Calculated properties

| formula | symmetry | case | method | result |
|---|---|---|---|---|
| monoclinic Ca2Mg3Pt2Ga | Cm, #8 | - | r2SCAN | E above hull 32 meV/atom; cohesion energy 3.66 eV/atom; N(EF) 0.50 per eV per atom; unrenormalized Sommerfeld coefficient γ0 9.44 mJ/(mol K²); mass per unit volume 5.86 g/cm^3; E_form (SOC) -0.708 eV/atom |
| hexagonal Mo3VS8 | P-6m2, #187 | at 4.5 GPa | PBEsol+DMFT | electronic heat capacity coefficient 10.79 mJ/(mol K²) |
| TiAl3 | I4/mmm | - | r2SCAN | Cp at 300 K 89.2 J/(mol K); mass-specific heat capacity at 300 K 0.691 J/g·K; Cel 0.8 J/(mol K) |
| Sc3PdGa2 | P4/mmm | (101) surface, 12.6 Å film | PBEsol+DMFT | electronic heat capacity coefficient 9.570 mJ/(mol K²) |
| tetragonal Tb5Rh4Ge10 | P4/mbm, #127 | - | r2SCAN | E above hull 4 meV/atom; N(EF) 0.35 per eV per atom; unrenormalized Sommerfeld coefficient γ0 15.8 mJ/(mol K²); mass per unit volume 8.85 g/cm^3 |
| triclinic CuAlCOCl4 | P-1, #2 | - | r2SCAN+rVV10 | molar heat capacity at constant volume at 50 K 65.6 J/(mol K); molar heat capacity at constant volume at 100 K 110.4 J/(mol K); molar heat capacity at constant volume at 200 K 153.6 J/(mol K); molar heat capacity at constant volume at 298 K 170.4 J/(mol K); molar heat capacity at constant volume at 600 K 186.4 J/(mol K); molar heat capacity at constant volume at 1000 K 192.8 J/(mol K) |
| tetragonal Y2RhIr3Si4 | P-4m2, #115 | - | r2SCAN | E above hull 30 meV/atom; cohesion energy 6.53 eV/atom; N(EF) 0.46 per eV per atom; unrenormalized Sommerfeld coefficient γ0 10.9 mJ/(mol K²); mass per unit volume 9.73 g/cm^3; E_form (SOC) -1.146 eV/atom |
| doubly substituted NiBi2 (Ni → Au at 2 of 8 Ni sites, Bi → Pb at 5 of 16 Bi sites) | - | - | r2SCAN | relative formation volume -9.31 %; energy of formation ΔEf 0.00960 eV/atom; formation energy relative to competing phases 0.030 eV/atom |
| Mn3Au5 | C2/m | - | r2SCAN | E above hull 53 meV/atom; cohesion energy 3.61 eV/atom; N(EF) 0.34 per eV per atom; unrenormalized Sommerfeld coefficient γ0 6.40 mJ/(mol K²); mass per unit volume 14.21 g/cm^3; E_form (SOC) -0.278 eV/atom |
| orthorhombic SrCa5Ga6 | Cmmm, #65 | - | r2SCAN | E above hull 72 meV/atom; cohesion energy 2.90 eV/atom; N(EF) 0.42 per eV per atom; unrenormalized Sommerfeld coefficient γ0 11.8 mJ/(mol K²); mass per unit volume 3.90 g/cm^3 |
| PdCu8 | I4/mmm | - | r2SCAN | E above hull 0.0 meV/atom; cohesion energy 3.96 eV/atom; N(EF) 0.27 per eV per atom; unrenormalized Sommerfeld coefficient γ0 5.76 mJ/(mol K²); mass per unit volume 9.57 g/cm^3 |
| orthorhombic PbVO3Cl | Pnma, #62 | - | r2SCAN+rVV10 | molar heat capacity at constant volume at 50 K 34.8 J/(mol K); molar heat capacity at constant volume at 100 K 66.6 J/(mol K); molar heat capacity at constant volume at 200 K 101.4 J/(mol K); molar heat capacity at constant volume at 298 K 118.8 J/(mol K); molar heat capacity at constant volume at 600 K 139.2 J/(mol K); molar heat capacity at constant volume at 1000 K 145.8 J/(mol K) |
| LaCoBC | P4/nmm | (001) surface, 7.7 Å film | PBEsol+DMFT | electronic heat capacity coefficient 14.496 mJ/(mol K²) |
| tetragonal Sc3RhIr2 | P4/mmm, #123 | - | r2SCAN | E above hull 7 meV/atom; cohesion energy 6.40 eV/atom; N(EF) 0.22 per eV per atom; unrenormalized Sommerfeld coefficient γ0 3.18 mJ/(mol K²); mass per unit volume 10.4 g/cm^3; E_form (SOC) -1.094 eV/atom |
| orthorhombic Ba4Pd3Cu | Pmm2, #25 | - | r2SCAN | E above hull 19 meV/atom; cohesion energy 3.49 eV/atom; N(EF) 0.44 per eV per atom; unrenormalized Sommerfeld coefficient γ0 8.40 mJ/(mol K²); mass per unit volume 6.21 g/cm^3 |
| zircon-type NbBO4 | - | - | r2SCAN | molar heat capacity at constant volume at 50 K 3.6 J/(mol K); molar heat capacity at constant volume at 100 K 21.6 J/(mol K); molar heat capacity at constant volume at 200 K 60.6 J/(mol K); molar heat capacity at constant volume at 298 K 88.8 J/(mol K); molar heat capacity at constant volume at 600 K 127.2 J/(mol K); molar heat capacity at constant volume at 1000 K 141.0 J/(mol K) |
| tetragonal WPd4 | I4/m, #87 | - | r2SCAN | E above hull 25 meV/atom; cohesion energy 4.94 eV/atom; N(EF) 0.77 per eV per atom; unrenormalized Sommerfeld coefficient γ0 9.10 mJ/(mol K²); mass per unit volume 13.67 g/cm^3; E_form (SOC) -0.066 eV/atom |
| cubic YPdCuSn | F-43m, #216 | - | r2SCAN | E above hull 105 meV/atom; cohesion energy 4.48 eV/atom; N(EF) 0.32 per eV per atom; unrenormalized Sommerfeld coefficient γ0 3.00 mJ/(mol K²); mass per unit volume 8.40 g/cm^3; E_form (SOC) -0.633 eV/atom |
| Sr2AuAl7 | P-4m2 | - | r2SCAN | E above hull 44 meV/atom; cohesion energy 3.58 eV/atom; N(EF) 0.23 per eV per atom; unrenormalized Sommerfeld coefficient γ0 5.3 mJ/(mol K²); mass per unit volume 4.29 g/cm^3; E_form (SOC) -0.371 eV/atom |
| hexagonal MnFe | P-6m2, #187 | - | PBEsol+DMFT | electronic heat capacity coefficient 7.718 mJ/(mol K²) |
| monoclinic Mn4Se2S3 | C2/m, #12 | - | r2SCAN | E above hull 58 meV/atom; cohesion energy 3.90 eV/atom; N(EF) 0.30 per eV per atom; unrenormalized Sommerfeld coefficient γ0 6.30 mJ/(mol K²); mass per unit volume 4.61 g/cm^3 |
| trigonal AgZnScF6 | P-31c, #163 | - | r2SCAN | S_vib at 50 K 32.4 J/(mol K); S_vib at 100 K 87.3 J/(mol K); S_vib at 200 K 183.6 J/(mol K); S_vib at 298 K 256.5 J/(mol K); S_vib at 600 K 402.3 J/(mol K); S_vib at 1000 K 513.9 J/(mol K) |
| monoclinic Zr6Cu3P8 | Pm, #6 | - | r2SCAN, harmonic, at constant volume | isochoric heat capacity at 298 K from r2SCAN harmonic lattice dynamics 379 J/(mol K) |
| V2Pt2Se5Te3 | P3m1 | - | PBEsol+DMFT | electronic heat capacity coefficient 86.44 mJ/(mol K²) |